r2SCAN predicts that LaRh₂B₂ (I4/mmm) has a hull distance of 36 meV atom⁻¹, an energy of cohesion of 6.16 eV atom⁻¹, a D(EF) of 0.30 per eV per atom, a bare electronic specific heat coefficient γ of 3.55 mJ/(mol K²) and a ρ_calc of 7.93 g/cm3. LDA gives NaCl-type yttrium antimonide (YSb) a directionally averaged linear coefficient of thermal expansion (CTE) at 300 K of 10.30 10⁻⁶/K, a Grüneisen γ(300 K) of 1.492, a molar heat capacity at constant pressure and 300 K of 49.06 J/(mol K) and a S(298.15 K) of 76.46 J/(mol K). r²SCAN+rVV10 predicts that NbMoTe₄ (Pm) has a hull distance of 10 meV atom⁻¹, an energy of cohesion of 4.21 eV atom⁻¹, a D(EF) of 0.16 per eV per atom, a bare electronic specific heat coefficient γ of 2.28 mJ/(mol K²), a ρ_calc of 7.39 g/cm3 and a spin-orbit-corrected formation energy per atom of -0.411 eV atom⁻¹. r2SCAN predicts that Ni₉In₂Ga (P4/mmm) has a hull distance of 51 meV atom⁻¹, an energy of cohesion of 4.24 eV atom⁻¹, a D(EF) of 0.63 per eV per atom, a bare electronic specific heat coefficient γ of 17.9 mJ/(mol K²) and a ρ_calc of 9.44 g/cm3. PBEsol+DMFT predicts that TiTa₂Se₄ (010) (C2/m) (8.5-Å-thick slab) has an electronic specific heat coefficient of 33.271 mJ/(mol K²). r2SCAN gives Ti₃Cu₂In₂ (Cmmm) a hull distance of 52 meV atom⁻¹, an energy of cohesion of 3.99 eV atom⁻¹, a D(EF) of 0.45 per eV per atom, a bare electronic specific heat coefficient γ of 7.35 mJ/(mol K²) and a ρ_calc of 7.08 g/cm3. r2SCAN predicts that MgZrZnIn (Pmmm) has a hull distance of 24 meV atom⁻¹, an energy of cohesion of 3.14 eV atom⁻¹, a D(EF) of 0.35 per eV per atom, a bare electronic specific heat coefficient γ of 3.28 mJ/(mol K²) and a ρ_calc of 6.27 g/cm3. PET-OMAD-S (machine-learned potential) predicts that Hf₃ZrCN₃ (Pmmm) has a softest optical mode frequency at q = 0 (negative if unstable) of 119.8 cm^-1, a directionally averaged linear coefficient of thermal expansion (CTE) at 300 K of 6.364 10⁻⁶/K, a Grüneisen γ(300 K) of 1.724, a molar heat capacity at constant pressure and 300 K of 156.64 J/(mol K) and a S(298.15 K) of 166.16 J/(mol K). r2SCAN gives GdCu (Pm-3m) a hull distance of 22 meV atom⁻¹, an energy of cohesion of 4.12 eV atom⁻¹, a D(EF) of 0.51 per eV per atom, a bare electronic specific heat coefficient γ of 2.40 mJ/(mol K²) and a ρ_calc of 8.63 g/cm3. r²SCAN+rVV10 gives amorphous Hf18Ti7Te75 oxide (remark: a learned potential made the glass) a phonon contribution to the entropy at 300 K of 2.77 k_B per atom and a zero-point vibrational energy (ZPVE) of 63.8 meV atom⁻¹. PBEsol+DMFT gives PdTeSe (Pmn2₁) an electronic specific heat coefficient of 3.183 mJ/(mol K²). r²SCAN, harmonic, at constant volume predicts that TbNi₆Ge₄ (P6̄m2) has a CV(298 K) from r2SCAN harmonic phonons of 256 J/(mol K). r2SCAN gives Ag₇Zn₂In₂ (Imm2) a hull distance of 46 meV atom⁻¹, an energy of cohesion of 2.54 eV atom⁻¹, a D(EF) of 0.24 per eV per atom, a bare electronic specific heat coefficient γ of 6.4 mJ/(mol K²) and a ρ_calc of 9.30 g/cm3. r2SCAN gives SrCuIn₅ (P4/mmm) a hull distance of 71 meV atom⁻¹, an energy of cohesion of 2.77 eV atom⁻¹, a D(EF) of 0.46 per eV per atom, a bare electronic specific heat coefficient γ of 7.49 mJ/(mol K²) and a ρ_calc of 6.91 g/cm3. r2SCAN predicts that Cu3Au-type HfRh₃ has a vibrational entropy at 50 K of 10.8 J/(mol K), a vibrational entropy at 100 K of 44.4 J/(mol K), a vibrational entropy at 200 K of 100.0 J/(mol K), a vibrational entropy at 298 K of 137.2 J/(mol K), a vibrational entropy at 600 K of 205.2 J/(mol K) and a vibrational entropy at 1000 K of 255.6 J/(mol K). r2SCAN predicts that Pd₃Ag₆Au₂ (P1̄) has a hull distance of 11 meV atom⁻¹, an energy of cohesion of 3.40 eV atom⁻¹, a D(EF) of 0.26 per eV per atom, a bare electronic specific heat coefficient γ of 6.6 mJ/(mol K²), a ρ_calc of 12.38 g/cm3 and a spin-orbit-corrected formation energy per atom of -0.094 eV atom⁻¹. r2SCAN predicts that ZrFeSi (Pnma) has a hull distance of 0.0 meV atom⁻¹, an energy of cohesion of 5.71 eV atom⁻¹, a D(EF) of 0.25 per eV per atom, a bare electronic specific heat coefficient γ of 1.77 mJ/(mol K²) and a ρ_calc of 6.29 g/cm3. PBEsol+DMFT predicts that Co₄Ni₃Cu (P2/m) (+1% [010] uniaxial strain) has an electronic specific heat coefficient of 142.56 mJ/(mol K²). PBEsol+DMFT gives the (0001) surface of TaW2Mo2 (R-3m) (9.1 Å film) an electronic specific heat coefficient of 10.585 mJ/(mol K²). PBEsol+DMFT gives MgRuIrAl (F4̄3m) an electronic specific heat coefficient of 9.980 mJ/(mol K²). r2SCAN predicts that Ca₃Pt₂P₄ (C2/m) has a hull distance of 41 meV atom⁻¹, an energy of cohesion of 4.63 eV atom⁻¹, a D(EF) of 0.34 per eV per atom, a bare electronic specific heat coefficient γ of 7.20 mJ/(mol K²), a ρ_calc of 6.03 g/cm3 and a spin-orbit-corrected formation energy per atom of -1.153 eV atom⁻¹. r2SCAN gives MgTiCu₂ (Fm3̄m) a hull distance of 45 meV atom⁻¹, an energy of cohesion of 3.63 eV atom⁻¹, a D(EF) of 0.50 per eV per atom, a bare electronic specific heat coefficient γ of 4.68 mJ/(mol K²) and a ρ_calc of 5.76 g/cm3. r²SCAN+U gives AlCr₂VO₆ (R3) a constant-volume heat capacity at 50 K of 7 J/(mol K), a constant-volume heat capacity at 100 K of 41 J/(mol K), a constant-volume heat capacity at 200 K of 124 J/(mol K), a constant-volume heat capacity at 298 K of 174 J/(mol K), a constant-volume heat capacity at 600 K of 226 J/(mol K) and a constant-volume heat capacity at 1000 K of 241 J/(mol K). PET-OMat, harmonic, on a structure that the potential relaxed and DFT didn't gives Nb₂V₅Cu₃ (Pmma) a MLIP ratio of the top to the bottom of the first phonon gap (1 if gapless) of 1, a zero-point energy from a machine-learned potential of 34.4 meV atom⁻¹ and a S_vib (298 K, MLIP) of 304 J/(mol K). r2SCAN predicts that Zr₄NbFe₅ (P4/mmm) has a hull distance of 138 meV atom⁻¹, an energy of cohesion of 5.26 eV atom⁻¹, a D(EF) of 0.52 per eV per atom, a bare electronic specific heat coefficient γ of 12.4 mJ/(mol K²) and a ρ_calc of 7.74 g/cm3. r2SCAN gives Y₂MgHf (P4/mmm) a hull distance of 94 meV atom⁻¹, an energy of cohesion of 4.04 eV atom⁻¹, a D(EF) of 0.51 per eV per atom, a bare electronic specific heat coefficient γ of 4.80 mJ/(mol K²), a ρ_calc of 5.76 g/cm3 and a spin-orbit-corrected formation energy per atom of 0.035 eV atom⁻¹. r2SCAN predicts that Pt₃Zn (I4/mmm) has a hull distance of 0.0 meV atom⁻¹, an energy of cohesion of 4.99 eV atom⁻¹, a D(EF) of 0.69 per eV per atom, a bare electronic specific heat coefficient γ of 6.52 mJ/(mol K²), a ρ_calc of 18.26 g/cm3 and a spin-orbit-corrected formation energy per atom of -0.338 eV atom⁻¹. r²SCAN+rVV10 gives Sr₃PdAs₄ (Immm) a hull distance of 50 meV atom⁻¹, an energy of cohesion of 3.87 eV atom⁻¹, a D(EF) of 0.19 per eV per atom, a bare electronic specific heat coefficient γ of 3.68 mJ/(mol K²) and a ρ_calc of 5.17 g/cm3. r2SCAN predicts that Sc₄ZrCo₅ (P4/mmm) has a hull distance of 9 meV atom⁻¹, an energy of cohesion of 4.85 eV atom⁻¹, a D(EF) of 0.36 per eV per atom, a bare electronic specific heat coefficient γ of 8.5 mJ/(mol K²) and a ρ_calc of 5.98 g/cm3. r2SCAN predicts that Y₄Zn₃In (R3̄m) has a hull distance of 17 meV atom⁻¹, an energy of cohesion of 3.36 eV atom⁻¹, a D(EF) of 0.87 per eV per atom, a bare electronic specific heat coefficient γ of 16.40 mJ/(mol K²) and a ρ_calc of 5.84 g/cm3. r2SCAN predicts that Ba₂Pt₄Ge₃Sb (P4̄m2) has a hull distance of 52 meV atom⁻¹, an energy of cohesion of 4.91 eV atom⁻¹, a D(EF) of 0.51 per eV per atom, a bare electronic specific heat coefficient γ of 11.9 mJ/(mol K²), a ρ_calc of 10.64 g/cm3 and a spin-orbit-corrected formation energy per atom of -0.783 eV atom⁻¹. PBEsol+DMFT gives Fe3Sn2 (R-3m) an electronic specific heat coefficient of 120.45 mJ/(mol K²).